compound	space group	case	functional	result
Ba$_2$(BO$_3$)Br	#164	temp. 300 K	DFT (r2SCAN)	lattice thermal conductivity 1.8 W/(m K); isotopically pure lattice thermal conductivity 1.8 W/(m K); lattice thermal conductivity in 100 nm grains 1.3 W/(m K); lattice thermal diffusivity 1.2 mm²/s; isochoric heat capacity 1.53 MJ/(m³ K); heat capacity weighted anharmonic linewidth percent of frequency 2.9
Ni$_2$RuGa$_3$	#123	-	DFT (r2SCAN)	volume 13 Å³/atom
Sn$_4$HgPbS$_2$Te$_4$	#8	-	DFT (r2SCAN)	lowest optical phonon at the zone centre (negative if imaginary) 27.75 cm⁻¹
MgHfCoPt	#216	-	DFT (r2SCAN)	states at Fermi level with spin-orbit coupling 0.31 per eV per atom; cohesive energy with spin-orbit coupling 5.06 eV/atom
Cr$_2$P$_3$TeO$_{12}$	#9	-	r²SCAN+U shifted to the HSE06 gap	refractive index at long wavelengths 1.92; electronic permittivity 3.69; refractive index at 589 nm 2.00; birefringence at long wavelengths 0.208; birefringence at 589 nm 0.246; onset of direct absorption at 1 per μm 2.41 eV
Y3CuO	Pnma	-	DFT (r2SCAN)	net moment 0.0 μB/atom
MnAl$_2$Se$_2$S$_2$	#5	-	DFT (r2SCAN)	gap slope with pressure -35.0 meV/GPa; theoretical gap slope with log volume 1.48 eV; theoretical least direct gap slope with log volume 2.75 eV; log moment slope with log volume 0.04; hydrostatic bulk modulus 42.3 GPa
Cd3ZnTe4	P-43m	Li on Zn's site	hybrid DFT (HSE06)	transition level above valence band (0/-1) 0.08 eV; transition level below conduction band (0/-1) 1.63 eV
Cu$_5$Ge	#155	-	DFT-PBEsol	lowest optical phonon at the zone centre (negative if imaginary) 108.4 cm⁻¹; resistivity from phonons at 300 K (in the basal plane) 8.936 μΩ cm; resistivity from phonons at 300 K (along c) 8.126 μΩ cm; electron-phonon coupling constant λ 0.297; electrons' mean free path at 300 K 13.41 nm
MoFe$_{14}$Al	#65	-	DFT (r2SCAN)	site moments (Mo) -0.64 μB; site moments (Al) -0.12 μB
monoclinic ZnWO$_4$	-	-1% strain applied along the [001] axis	DFT (r2SCAN)	energy relative to the unstrained cell 0.751 meV/atom; uniaxial stress, positive in tension -2.186 GPa
(11$\bar{2}$0)-oriented TiWN$_2$ surface	#156	7.6 Å thick film	hybrid DFT (HSE06)	work function 3.8 eV
Mg$_2$InB$_2$	#187	-	DFT-PBEsol	resistivity at 300 K of a square wire 8 nm wide 16.0 μΩ cm
P4/nmm WO3(001) on Fm-3m NaI(100)	-	-	r²SCAN+rVV10 with HSE06 band edges	valence offset (film less substrate) -2.22 eV; conduction offset (film less substrate) -5.03 eV
VNi$_2$Pt$_8$	#12	-	r²SCAN + spin-orbit coupling	orbital moments (spins along b, V) 0.062 μB
Ga2NSb	Pmc21	+2.4% uniaxial strain along [100]	DFT (r2SCAN)	density of states within about 0.2 eV of the Fermi level 0.147 states/eV per atom; energy relative to the unstrained cell 3.203 meV/atom; uniaxial stress, positive in tension 2.337 GPa